First-principles data

O6 Si1 Sr2 Ti1 (space group P-1) was studied in DFT (r2SCAN), where its total magnetic moment per atom equals 0.00 μB/atom.
As4 Be3 K2 Si1 (space group C222) was studied in DFT (r2SCAN), where its stiffness matrix element C11 equals 80.9 GPa, its stiffness matrix element C12 equals 15.0 GPa, its stiffness matrix element C13 equals 52.1 GPa, its stiffness matrix element C22 equals 61.2 GPa, its stiffness matrix element C23 equals 14.8 GPa and its stiffness matrix element C33 equals 81.0 GPa.
Within r2SCAN+rVV10, BaAuCmSe3 (space group Cmcm) is found to have a total magnetic moment of 0.00 μB per formula unit.
Ag2 Ga1 Y1 (space group P63/mmc) was studied in DFT (r2SCAN), where its Vzz at the Y nucleus equals -0.84 ×10²¹ V/m², its asymmetry parameter of the electric field gradient at Y equals 0.00, its Vzz at the Ag nucleus equals -0.31 ×10²¹ V/m², its asymmetry parameter of the electric field gradient at Ag equals 0.00, its Vzz at the Ga nucleus equals 7.77 ×10²¹ V/m² and its asymmetry parameter of the electric field gradient at Ga equals 0.00.